## AuS₃SeSn₂ (R-3m)
r2SCAN+rVV10 shifted to the HSE06 gap results
zero-frequency electronic refractive index: 3.03
ε_inf: 9.17
index of refraction at 589 nm: 3.64
birefringence Δn at long wavelengths: 0.330
birefringence at 589 nm: 0.832
direct absorption onset at α = 1 μm⁻¹: 1.32 eV

## AgKORb₂ (P4/mmm)
DFT-HSE06 results
calculated VBM–CBM gap: 1.08 eV

## Ga₃Rh₄Sn (I4/mmm)
DFT-r2SCAN results
cell volume per atom: 14.4 A^3/atom

## S₄SeTe₂Y₄ (C2/m), 300 K
r2SCAN+rVV10 results
κL along a in a single 100 nm grain: 2.3 W/mK
b-axis κph within one 100 nm crystallite: 1.7 W/mK
lattice thermal conductivity κL of an individual 100 nm crystallite along the c axis: 2.3 W/mK

## F₇Rb₃Si (P4/mbm), holes
r2SCAN+SOC results
remark: The holes are so heavy that they may hop rather than move in bands, which the calculation assumes
Seebeck coefficient at 900 K and a carrier concentration of 1e+18 cm⁻³: 876 μV/K
Seebeck coefficient at 900 K and a carrier concentration of 1e+19 cm⁻³: 678 μV/K
Seebeck coefficient at 900 K and a carrier concentration of 1e+20 cm⁻³: 479 μV/K
Seebeck coefficient at 900 K and a carrier concentration of 1e+21 cm⁻³: 278 μV/K

## O₄SiZn₂ (I-42m)
PET-OMat-S+D3(BJ) (machine-learned potential) results
lowest optical-branch frequency at the BZ center (negative for an imaginary mode): 137.8 1/cm
average κL at room temperature: 18.84 W/mK
κph(300 K) perpendicular to the c axis: 17.30 W/mK
c-axis lattice thermal conductivity at room temperature: 21.93 W/mK
lattice thermal conductivity (κxx + κyy + κzz)/3 at room temperature with one isotope per element: 19.68 W/mK

## CuMg₂Pd₃ (P-3m1)
DFT-r2SCAN results
heat of formation: -0.56 eV per atom

## HfSiV (P4/nmm)
DFT-r2SCAN results
one-dimensional rms displacement of Hf atoms at 298 K: 0.058 angstrom
one-dimensional rms displacement of V atoms at 298 K: 0.062 angstrom
one-dimensional rms displacement of Si atoms at 298 K: 0.064 angstrom